Simulation summary

Formula, Symmetry, Theory, Average partial charge on magnesium by Bader partitioning [e], Average partial charge on palladium by Bader partitioning [e], Average partial charge on antimony by Bader partitioning [e]
MgPd7Sb2, No. 139, r²SCAN, 1.62, -0.40, 0.61